ordered Mg0.5Cd0.5Ni2 [No. 216]; GGA-PBEsol; heat of formation -0.12 eV/atom
ThPb [P4/mmm]; r²SCAN; heat of formation -0.39 eV/atom
Li2Ca4Hf9N14 [No. 164]; r²SCAN; heat of formation -1.77 eV/atom
MgRu2Al2 [No. 139]; r²SCAN; heat of formation -0.45 eV/atom
vacancy-ordered double perovskite cesium tellurium chloride; r2SCAN+rVV10; heat of formation -1.61 eV/atom
Rb2BiH [No. 63]; r²SCAN; heat of formation -0.35 eV/atom
Sr4S3O [No. 221]; GGA-PBEsol; heat of formation -2.20 eV/atom
Pd3Ag5Cd8 [No. 221]; r²SCAN; heat of formation -0.21 eV/atom